Simulation summary

| crystal | space group | system | theory | result | observed |
|---|---|---|---|---|---|
| ordered GaTe0.5Se0.5 | P-6m2 | P-6m2 ordering, 0% unlike pairs | r2SCAN+D3(BJ) | ΔE_f -0.52 eV/atom | - |
| nordenskiöldine (CaSn(BO3)2) | - | - | DFT (r2SCAN) | rms displacement of Ca along c at 298 K 0.075 Å; square root of the mean-square displacement (MSD) of Ca along an axis normal to c at 298 K 0.082 Å; rms displacement of Sn along c at 298 K 0.068 Å; square root of the mean-square displacement (MSD) of Sn along an axis normal to c at 298 K 0.058 Å; rms displacement of B along c at 298 K 0.080 Å; square root of the mean-square displacement (MSD) of B along an axis normal to c at 298 K 0.067 Å | - |
| ZrTaSeTe3 | P3m1 | - | HSE06+D3(BJ) | lowest zone-center optical phonon frequency (negative if imaginary) 36.45 cm-1 | - |
| K2S | Fm-3m | +3% uniaxial strain along [111], other dimensions held | WC | ΔE vs. the undeformed cell 1.715 meV per atom; stress along the uniaxial loading direction (positive for tension) 0.883 GPa | - |
| Nd3BeCrS7 | P63 | - | DFT (r2SCAN) | total magnetization excluding 4f moments 0.00 μB per formula unit | - |
| C26H30N8O6S2 | P-1 | - | r2SCAN+rVV10 shifted to the HSE06 gap | calculated absorption onset energy minus bandgap 0.04 eV; absorption threshold for vertical transitions at α = 10 μm⁻¹ 3.30 eV; direct absorption coefficient at 589 nm 0.00 per μm; photovoltaic efficiency limit of a 0.5 μm film from direct optical transitions 3.8 % | - |
| low quartz (SiO2) | - | C atom occupying a Si lattice site paired with a F atom occupying an O lattice site | hybrid DFT (HSE06) | complex binding energy (C_Si^0 + F_O^+ → (C_Si–F_O)^+, energy cost of separating the pair) 2.11 eV; complex binding energy (C_Si^0 + F_O^- → (C_Si–F_O)^-, energy cost of separating the pair) 0.93 eV | - |
| Mg3V2O8 | R-3m | - | DFT (r2SCAN) | calculated smallest valence-to-conduction band separation at the same k-point 3.74 eV | Mg3V2O8 (Cmce): optical gap 3.85 eV (fundamental absorption boundary, optical absorption) |
| Ga2AlSb3 | I-4m2 | uniaxial [100] strain of +3.6% | SCAN0 | calculated minimum direct band gap 1.253 eV | - |
| CuMgInTe3 | Cm | - | r2SCAN+rVV10 | hole effective mass along [010] 0.23 mₑ; hole effective mass m_h* at 3° from [001] 0.97 mₑ; m_h at 3° to the (100) plane normal 13 mₑ | - |
| CePa4O10 | I4/mmm | - | DFT (r2SCAN) | V/N 13.6 Å³/atom | - |
| Pb2InGeS5 | Cmc2_1 | - | DFT (r2SCAN) | density of states at the Fermi level 0.12 per eV per atom | - |